First-principles data

formula, symmetry, theory, volume [Å³ per atom]
LaMnF6, P42/m, r2SCAN+U, 13.2